GaSm3O6 (space group No. 36) by r²SCAN -> ε(0) 14
ferroelectric orthorhombic HfO2, Vac_Hf–H_i center by HSE (remark: v_Hf–H_i(-5) may not be converged) -> (3-/5-) transition level above the valence band 5.21 eV, (3-/5-) transition level below the conduction band 0.88 eV
SnGaAgSe4 (space group No. 82) by HSE06 with spin-orbit coupling where it matters, at 300 K -> n-type DOS effective mass md* at the HSE06 level 0.18 m0
HfMnRu2 (space group P4/mmm) by r²SCAN -> bulk modulus B0 201 GPa
AlFe2O4 (space group No. 119) by r2SCAN with spin–orbit coupling -> orbital moment of Fe for c-axis magnetisation 0.031 μB, Fe orbital moment for magnetization along the a axis 0.026 μB
Al6Ga3Zn2 (space group No. 166) by r²SCAN -> bulk resistivity times mean free path along the axis where the product is largest 6.88 ×10⁻¹⁶ Ω m²
AlIr2Ca2 (space group No. 15) by r²SCAN -> heat of formation -0.7 eV/atom
GaAu4Ca5 (space group No. 123) by r²SCAN -> hyperbolic bandwidth 0.00 eV, absorptive part ε2 of the interband dielectric function averaged from 800 to 2500 nm 19
ZrGeSb (space group No. 129) by r²SCAN -> color coordinate L* 76, CIELAB a* (+ red, − green) 0.00, CIELAB b* -2, C* (CIELAB color) 2
AlRe5WV3 (space group No. 99) by r²SCAN -> modulus of rigidity 137 GPa, Young's modulus 354 GPa
Ca2GeTe4 (space group No. 62) by r2SCAN+rVV10 shifted to the HSE06 gap -> n (E ∥ a, λ = 589 nm) 3.28, refractive index nb at 589 nm 2.95, index of refraction along c at a wavelength of 589 nm 3.28
Zr3UN4 (space group No. 13) by r²SCAN -> heat of formation -1.8 eV/atom
AlGa4P2As3 (space group No. 44) by r2SCAN+rVV10 (remark: doubtful: it includes the strain energy of another functional's geometry) -> heat of formation -0.5 eV/atom
BiLaO2Se (space group No. 141) by r²SCAN -> volume 20 A^3/atom
Mo3Sc2Ge4 (space group No. 62) by r²SCAN -> avg. Bader vol. (Sc) 11.1 Å3, avg. Bader vol. (Mo) 16.6 Å3, avg. Bader vol. (Ge) 19.1 Å3
BiPd4BaAs2 (space group No. 123) by r²SCAN -> color coordinate L* 78, CIELAB a* (+ red, − green) 5, CIELAB b* 15, C* (CIELAB color) 16
cubic double perovskite NbAlSr2O6, +2% biaxial strain in the (001) plane by MACE-MPA-0 (machine-learned potential) -> volume 13 A^3/atom
FeTa2B2 (space group No. 71) by r2SCAN with spin–orbit coupling -> μ_orb of Fe (spins ∥ b) 0.107 μB, Fe orbital moment for magnetization along the a axis 0.123 μB
Zr9Te8 (space group No. 44) by r²SCAN -> bulk modulus B0 98 GPa
CaAs (space group No. 189), Si_As, site 2e at 0 0 0.29 by r2SCAN+rVV10 with HSE06 band edges (remark: further charges may be stable) -> (+/0) donor level above the valence band 0.08 eV, (+/0) donor level below the conduction band 0.31 eV
PtMoSe2Te2 (space group No. 164) by HSE (remark: doubtful: it includes the strain energy of another functional's geometry) -> heat of formation -0.3 eV/atom
Ta6CN2 (space group No. 162) by r²SCAN -> elastic modulus c11 468 GPa, elastic modulus c12 205 GPa, elastic modulus c13 206 GPa, elastic modulus c33 492 GPa, elastic modulus c44 163 GPa, elastic modulus c15 -44.0 GPa
YSc5N6 (space group C2/m), N vacancy, site 4i at 0.26 0 0.74 by r2SCAN with HSE06 band edges (remark: further charges may be stable; Its formation energy is below zero at every Fermi level, so either the crystal takes up this defect in bulk, or a competing phase that would limit it isn't listed) -> N_unpaired (q = +3) 0.00, N_unpaired (q = +2) 1
Al5Ag3Ba2 (space group No. 72) by r²SCAN (remark: metallic, and in good metals electrons carry most of the heat) -> Pugh's ductility index (B/G) 2.14, speed of longitudinal sound waves 4.20 km s⁻¹, shear sound velocity 2.25 km s⁻¹, mean sound speed 2.52 km s⁻¹, θ_Debye 261 K, κL,min 0.59 W/m-K